orthorhombic CsKVF7 in Pmmn | r2SCAN | unit cell volume (20 atoms) 343.2 Å³ | volume per atom 17.16 Å³
tetragonal Zr4Ta3Nb4VN4 in I4mm | SevenNet-l3i5 (machine-learned potential) | conventional cell volume 493.3 Å³ | number of atoms in the cell 32 | volume per atom 15.42 Å³